{"compound": "Sr3SnTeS7", "space_group": "P63", "method": "r2SCANh", "unit-cell volume [Å³]": 690.5, "number of formula units Z": 2}